Computed values

formula  space group  theory  result
SmCoSi2  Cmcm  r2SCAN  orbital-resolved DOS at E_F for Sm 5d (eV⁻¹ per Sm atom) 0.50; orbital-resolved DOS at E_F for Co 3d (eV⁻¹ per Co atom) 0.74; orbital-resolved DOS at E_F for Si 3p (eV⁻¹ per Si atom) 0.21
YFeGa  C2/m  r2SCAN  orbital-resolved DOS at E_F for Y 4d (eV⁻¹ per Y atom) 0.60; orbital-resolved DOS at E_F for Fe 3d (eV⁻¹ per Fe atom) 0.62; orbital-resolved DOS at E_F for Ga 4s (eV⁻¹ per Ga atom) 0.023; orbital-resolved DOS at E_F for Ga 4p (eV⁻¹ per Ga atom) 0.34